OFR2 gives L12-ordered CoPt₃ a total spin moment of 2.78 μB per formula unit.
DFT (LDA) gives cubic CuO₆SbSr₂ in Fm3̄m a total spin moment of 0.00 μB per formula unit.
DFT-r2SCAN gives Ti4SnSe8 in R-3m a total spin moment of 1.97 μB per formula unit.
DFT-r2SCAN gives orthorhombic PdSn₄ in Ccce a total spin moment of 0.00 μB per formula unit.
r2SCAN+U predicts that monoclinic Cu₂O₁₁V₄ in C2/m has a total spin moment of 0.00 μB per formula unit.
r2SCAN+rVV10 gives orthorhombic Cl₄Cs₂Sn in Fmm2 a total spin moment of 0.00 μB per formula unit.
DFT-r2SCAN predicts that YFeInGaN4 in P21 has a total spin moment of 0.00 μB per formula unit.
DFT-r2SCAN predicts that hexagonal FeRu in P6̄m2 has a total spin moment of 0.00 μB per formula unit.
DFT-r2SCAN predicts that monoclinic sodium plumbate in C2/c has a total spin moment of 0.00 μB per formula unit.
revPBE predicts that braunite (Mn₇O₁₂Si) (remark: in its own antiferromagnetic order) has a total spin moment of 0.00 μB per formula unit.
DFT-r2SCAN gives monoclinic As₂Li₂O₁₂Pd₃ in P2/m a total spin moment of 0.00 μB per formula unit.
DFT-r2SCAN gives HfCuGe2 in P4/nmm a total spin moment of 0.00 μB per formula unit.
DFT-r2SCAN predicts that Co5Ga3 in Cmmm has a total spin moment of 6.06 μB per formula unit.
r2SCAN+rVV10 gives trigonal AsBe₂GaTe₂ in P3m1 a total spin moment of 0.00 μB per formula unit.
r2SCAN+U gives CuCo(SeO3)2 in P21/c (remark: the magnetic order is undecided) a total spin moment of 4.0 μB per formula unit.
DFT-r2SCAN predicts that triclinic O₁₄P₄SrV₂ in P1̄ has a total spin moment of 4.00 μB per formula unit.
DFT-r2SCAN predicts that orthorhombic La₂Te in Pnma has a total spin moment of 0.00 μB per formula unit.
DFT-r2SCAN predicts that trigonal AuCd₂Se₄Y in P3̄m1 has a total spin moment of 0.00 μB per formula unit.
r2SCAN+rVV10 gives C5H8BrCuF2NO2 in P21/m a total spin moment of 0.00 μB per formula unit.
DFT-r2SCAN predicts that hexagonal CoNiPt₂ in P6̄m2 (remark: another spin order may be lower) has a total spin moment of 3.51 μB per formula unit.
DFT-r2SCAN predicts that monoclinic CoMoNi₃ in Cm has a total spin moment of 2.19 μB per formula unit.
DFT-r2SCAN gives orthorhombic FeLaSi in Pnma a total spin moment of 0.00 μB per formula unit.
r2SCAN+U gives monoclinic Co₃F₈Rb₂ in C2/m a total spin moment of 9.00 μB per formula unit.
DFT-HSE06 predicts that trigonal Se₂Te₂VZr in P3m1 (remark: another spin order may be lower) has a total spin moment of 1.33 μB per formula unit.
DFT-r2SCAN predicts that monoclinic La₂N₃Sc in P2₁/m has a total spin moment of 0.00 μB per formula unit.
DFT-r2SCAN predicts that tetragonal N₃Sc₂Zr in P4/nmm has a total spin moment of 0.00 μB per formula unit.
HISS predicts that Co2Ni2GeSi3 in Fmm2 (remark: another spin order may be lower) has a total spin moment of 2.05 μB per formula unit.
r2SCAN+rVV10 predicts that NbCu7 in Fm-3m has a total spin moment of 1.82 μB per formula unit.
DFT-r2SCAN gives tetragonal europium hafnate in P4̄m2 (remark: the magnetic order is undecided) a total spin moment of 12.00 μB per formula unit.
PBEsol+SOC gives tetragonal Co₂Sb₂Zr in I4/mmm (remark: another spin order may be lower) a total spin moment of 1.14 μB per formula unit.
DFT-r2SCAN predicts that orthorhombic AgAlBiCaY₄ in Ima2 has a total spin moment of 0.00 μB per formula unit.
DFT-PBE gives hexagonal AuCr₃Ga₃Ti₂ in P6₃/mcm (remark: another spin order may be lower) a total spin moment of 7.67 μB per formula unit.